Computed values

HSE06 hybrid DFT run on MnInAl2 (space group I4/mmm) (remark: other calculations of this phase find no net moment) finished: magnetic moment = 3.85 μB/formula unit
HSE06 hybrid DFT run on scheelite NbLaO4 finished: magnetic moment = 0.00 μB/formula unit
r2SCAN+rVV10 run on Sb2O5C (space group Cc) finished: magnetic moment = 0.00 μB/formula unit
r2SCAN meta-GGA run on Bi2BaO4 (space group C2/m) finished: magnetic moment = 0.00 μB/formula unit
r2SCAN meta-GGA run on Ca2C2S (space group P4/nmm) finished: magnetic moment = 0.00 μB/formula unit
r2SCAN meta-GGA run on SnMn2MgO6 (space group R3) finished: magnetic moment = 8.0 μB/formula unit
r2SCAN meta-GGA run on MoCrN2 (space group R3m) finished: magnetic moment = 0.00 μB/formula unit
r2SCAN+rVV10 run on CdMg2Te3 (space group Imm2) finished: magnetic moment = 0.00 μB/formula unit
r2SCAN+rVV10 run on ZrI2 (space group Pnma) finished: magnetic moment = 0.00 μB/formula unit
r2SCAN+U run on NaMnPO4 (space group R-3) finished: magnetic moment = 0.00 μB/formula unit
r2SCAN+rVV10 run on PuTlCsSe3 (space group P21/m) finished: magnetic moment = 0.00 μB/formula unit
r2SCAN+rVV10 run on Cd2HgTeSe2 (space group Cc) finished: magnetic moment = 0.00 μB/formula unit
r2SCAN meta-GGA run on Re3Ge (space group R-3c) finished: magnetic moment = 0.00 μB/formula unit
r2SCAN meta-GGA run on PdLaSi (space group P4/nmm) finished: magnetic moment = 0.00 μB/formula unit
r2SCAN+U run on MnNiCuO4 (space group P4122) finished: magnetic moment = 4.00 μB/formula unit
r2SCAN+rVV10 run on Pb5O4 (space group F-43m) finished: magnetic moment = 0.00 μB/formula unit